Computed values

DFT (r2SCAN) run on orthorhombic IrSi2 [Cmce, #64] finished: CIE 1976 lightness = 69, color coordinate a* = 4, color parameter b* = 10, C* = 11
r2SCAN+U run on triclinic Cr2Cu5O10 [P-1, #2] finished: main component V_zz of the EFG tensor at Cr = -7.27 ×10²¹ V/m², Cr-site field-gradient asymmetry parameter = 0.50, Cr quadrupolar coupling constant C_Q (absolute value) = 26.4 MHz, highest NQR transition frequency for Cr = 13.7 MHz
r2SCAN with HSE06 band edges run on orthorhombic WMg3N4 [Pmn2_1, #31], C-for-N substitution (C_N), Wyckoff position 4b at (0.23, 0.68, 0.6), most favourable chemical potential limit for the defect finished: formation energy with the Fermi level at midgap = 1.79 eV
PET-OMAD-S (machine-learned potential) run on trigonal ZnLiRbF6 [P312, #149], +1.5% strain along [0001], no Poisson relaxation finished: lowest zone-center optical phonon frequency (negative if imaginary) = 62.96 1/cm